Computed values

MACE-MPA-0 (machine-learned potential) gives rhombohedral Ba$_{3}$GeS$_{2}$O$_{3}$ [R3m, No. 160] (remark: doubtful: the cell and its end members may not have kept one structure) a mixing energy relative to Ba$_{3}$GeO$_{5}$ and Ba$_{3}$GeS$_{5}$ in the P$\bar{4}$3m structure of 29.90 meV/atom.